[r²SCAN with HSE06 band edges] triclinic N2OSrW (space group P1), point defect V_{Sr}, Wyckoff site 1a, x = 0.49, y = 0.53, z = 0.48: transition level below conduction band (+4/+2) = 0.79 eV
[r²SCAN with HSE06 band edges] monoclinic O9S2Zn3 (space group P2_1/m), point defect O_{i}: transition level below conduction band (+2/+1) = 5.47 eV, transition level above valence band (+1/0) = 1.18 eV, transition level below conduction band (+1/0) = 4.44 eV, transition level above valence band (-1/-2) = 3.13 eV, transition level below conduction band (-1/-2) = 2.49 eV
[r²SCAN with HSE06 band edges] orthorhombic O2Zr (space group Pca2_1), point defect Ga_{Zr} (remark: further charges may be stable): transition level below conduction band (+1/-1) = 4.40 eV
[r²SCAN with HSE06 band edges] Mg4TiN4 (space group P-1), Al on Mg's site, site 2i at 0.25 0.74 0.5: transition level below conduction band (+1/0) = 0.04 eV
[r²SCAN with HSE06 band edges] tetragonal AgO4VZn (space group I-4), antisite vanadium on the zinc sublattice (remark: further charges may be stable): transition level below conduction band (+3/+2) = 3.06 eV, transition level above valence band (+2/+1) = 1.49 eV, transition level below conduction band (+2/+1) = 2.28 eV, transition level above valence band (+1/0) = 2.86 eV
[r²SCAN with HSE06 band edges] tetragonal ordered In0.5Al0.5N (space group I-42d), point defect N_{i} (remark: further charges may be stable): transition level below conduction band (+3/+2) = 2.42 eV, transition level above valence band (+2/+1) = 0.75 eV, transition level below conduction band (+2/+1) = 1.78 eV, transition level above valence band (+1/0) = 2.04 eV, transition level below conduction band (+1/0) = 0.50 eV